Computed values

Q: What does HSE06 give for L12 Ni3Ge (Pm-3m)?
A: The conventional cell volume (Z = 1) is 43.95 Å³.

Task: estimate the PET-OMat-S (machine-learned potential) result for NaBaSb (F-43m).
Answer: conventional cell volume (Z = 4) 503.1 Å³

Task: estimate the r2SCAN result for Ti$_{12}$Bi$_{13}$La$_3$O$_{48}$ (P1, triclinic).
Answer: conventional cell volume (Z = 1) 976.6 Å³ and volume per atom 12.85 Å³

Q: What does HSE06+D3 give for MgZnC8O8N12H20Cl4 (P-1)?
A: The conventional cell volume (54 atoms) is 551.9 Å³ and the volume per atom is 10.22 Å³.

Task: estimate the r2SCAN result for Cu$_6$YLaS$_8$ (Cm, monoclinic).
Answer: conventional cell volume (Z = 2) 602.2 Å³ and volume per atom 18.82 Å³

Q: What does PET-MAD-S 1.6 (machine-learned potential) give for Ca$_4$CsP$_2$As (P4/mmm, tetragonal)?
A: The conventional cell volume is 275.0 Å³ and the number of atoms in the cell is 8.

Task: estimate the PBE result for Ta$_2$LuYO$_8$ (P2, monoclinic).
Answer: conventional cell volume 149.6 Å³ and number of atoms in the cell 12

Q: What does SevenNet-l3i5 (machine-learned potential) give for Mo$_3$CrC$_2$N$_2$ (P-6m2, hexagonal)?
A: The conventional cell volume is 79.14 Å³ and the number of formula units Z is 1.

Task: estimate the r²SCAN+rVV10 result for Fe$_2$Ir$_2$CaSrGe$_4$ (C222, orthorhombic).
Answer: conventional cell volume 359.5 Å³ and number of atoms in the cell 20

Q: What does HSE06 give for Hg$_3$CdSTe$_3$ (Amm2, orthorhombic)?
A: The conventional cell volume is 524.4 Å³, the number of formula units Z is 2 and the volume per atom is 32.78 Å³.

Q: What does r2SCAN give for IrNi$_3$Y$_2$Si$_4$ (P-4m2, tetragonal)?
A: The conventional cell volume is 150.0 Å³, the number of atoms in the cell is 10 and the volume per atom is 15.00 Å³.

Task: estimate the r2SCAN result for Ni$_5$SrAs$_3$ (Cmcm, orthorhombic).
Answer: conventional cell volume 536.8 Å³ and number of atoms in the cell 36